Calculated properties

At the r2SCAN+rVV10 level, orthorhombic Ga$_2$GeSb [Amm2, No. 38] shows a unit-cell volume of 3899 Å³, a number of formula units Z of 40 and a volume per atom of 24.37 Å³.
According to r2SCAN+U, monoclinic Ba$_2$FeV$_2$O$_9$ [P2$_1$/m, No. 11] has a unit cell volume of 418.0 Å³, a number of atoms in the cell of 28 and a volume per atom of 14.93 Å³.